| compound | symmetry | system | method | remark | result | experiment |
|---|---|---|---|---|---|---|
| Mg5Pt6Cu | Immm, No. 71 | - | r²SCAN | - | N(E_F) 0.27 per eV per atom | - |
| MgCu6O8 | Fm-3m, No. 225 | neutral Mg-on-Cu antisite (Mg_Cu), cell size N_atoms = 30 | GGA-PBEsol | - | DOS within ~0.4 eV of E_F 0.410 states/eV per atom | - |
| CuAu5Zn4 | P4/mmm, No. 123 | - | r²SCAN | - | compression modulus 140 GPa | - |
| Sr5CaO6 | C2/m, No. 12 | - | r²SCAN | - | hole Fröhlich parameter α_h 4.40; hole polaron binding energy 276 meV; effective mass of the hole polaron 5.0 m_e; average longitudinal optical (LO) phonon energy 59 meV | - |
| Hf2PtZn | P4/mmm | - | r²SCAN | - | absorption cross section per unit volume of a small sphere in water from 400 to 700 nm 18 μm²/μm³; absorption cross section per unit volume of a small sphere in water from 700 to 1350 nm 5.4 μm²/μm³ | - |
| amorphous Ti57Nb43 oxide | - | - | r2SCAN+rVV10 | a learned potential made the glass | density 4.16 g/cm^3 | - |
| NiMn5O4(BO3)2 | Pmc21 | - | r2SCAN+U | - | volume per atom 10.1 Å3/atom | - |
| Zr5Sn2Ge2 | Cmce, No. 64 | - | r²SCAN | - | ρλ along the worst axis 39.3 ×10⁻¹⁶ Ω m² | - |
| BeP2 | I-42d | - | r2SCAN+rVV10 | - | density 2.29 g/cm^3; cohesive energy per atom 3.92 eV/atom | BeP2 (phase not stated): density = 2.49 g/cm³ |
| Mg4P6N12S | I-43m | F on S's site | r2SCAN with HSE06 band edges | - | no-phonon line energy for hole trapping by the defect in charge state 0 3.66 eV; lattice reorganization energy λ (h⁺ capture, initial q = 0) 1.17 eV; average phonon energy for hole capture in charge state 0 47 meV; Huang–Rhys factor S (lower bound, hole capture, q = 0) 24.7; emission peak energy for radiative hole capture in charge state 0 2.49 eV | - |
| monoclinic zirconium oxide | P2_1/c, No. 14 | complex formed by a Ti-for-Zr substitution and the Zr vacancy (Ti_Zr–V_Zr) | HSE | the host may rearrange around Ti_Zr–v_Zr(0); the host may rearrange around Ti_Zr–v_Zr(-2); Ti_Zr–v_Zr can rearrange into a lower defect | (0/2-) charge transition level above the VBM 1.92 eV; (0/2-) charge transition level below the CBM 3.29 eV | - |
| Mg3MoN4 | Pmn2_1, No. 31 | - | GW (G0W0@r2SCAN) | - | theoretical smallest valence-to-conduction band separation at the same k-point 4.79 eV; quasiparticle renormalization factor Z at the VBM 0.75; quasiparticle residue at the bottom of the conduction band 0.78; theoretical band gap including spin-orbit coupling 4.71 eV; theoretical minimum direct band gap with spin-orbit coupling 4.78 eV | - |
| NaBa3RuO6 | R-3c, No. 167 | - | r²SCAN | - | AFM–PM transition temperature T_N 44 K; MFA critical temperature T_c 60 K; Curie-Weiss temperature θ_CW -55 K; magnon energy bandwidth 11 meV; maximum magnon propagation speed 7.0 km s⁻¹; magnon velocity (minimum) 4.4 km s⁻¹ | - |
| Rb2LiIrCl6 | I4/m, No. 87 | - | HSE12s | doubtful | theoretical minimum vertical band gap 3.332 eV | - |
| Cu4Au | C2/m, No. 12 | - | r²SCAN | - | unscreened plasma frequency 7.56 eV; root mean square (RMS) electron velocity on the Fermi surface 10.3 ×10⁵ m/s; ρ·λ 9.15 ×10⁻¹⁶ Ω m²; min. plasma freq. 6.82 eV; largest principal value of ω_p 8.07 eV; product of resistivity and electron mean free path along the most favourable axis 8.21 ×10⁻¹⁶ Ω m² | - |
| Zr3RhO | Cmcm, No. 63 | - | r2SCAN+rVV10 | - | formation energy -1.57 eV/atom | - |
| KBe2ScF8 | C2/m, No. 12 | - | HSE | - | theoretical smallest valence-to-conduction band separation at the same k-point 8.43 eV; theoretical band gap including spin-orbit coupling 8.43 eV | - |
| Sc3MgPt2 | P-3m1 | - | r²SCAN | - | density 8.05 g/cm^3; energy above the convex hull of competing phases 46 meV/atom; cohesive energy per atom 5.15 eV/atom; Fermi-level density of states 0.60 per eV per atom | - |
| amorphous Bi50La50 oxide | - | - | r2SCAN+rVV10 | a learned potential made the glass | harmonic c_V at 500 K 0.296 J/g·K; harmonic c_V at 600 K 0.302 J/g·K | - |
| Ta3O6N | Cm, No. 8 | - | r2SCAN with the gap of HSE06, with independent particles | - | k_film(193 nm) 1.48; film RI at 193 nm 2.42 | - |
| CaGeTe2 | R-3m, No. 166 | - | GGA-PBEsol | without LO-TO splitting | highest-frequency Γ mode without LO–TO splitting 195 cm⁻¹ | - |
| Ga6AlPSb6 | Imm2, No. 44 | - | r²SCAN | - | formation energy -0.27 eV/atom | - |
| pyrite-type CdS2 | Pa-3, No. 205 | interstitial H (H_i), optimal growth conditions for forming the defect | r2SCAN with HSE06 band edges | - | charge-state +1 formation energy (E_F at the VB maximum) 1.02 eV; charge-state -1 formation energy (E_F at the VB maximum) 2.07 eV | - |
| BaSr2Si3O9 | P-1, No. 2 | electrons | HSE06+SOC | - | S (900 K, doping 1e+18 cm⁻³) -532 μV/K; S (900 K, doping 1e+19 cm⁻³) -336 μV/K; S (900 K, doping 1e+20 cm⁻³) -154 μV/K | - |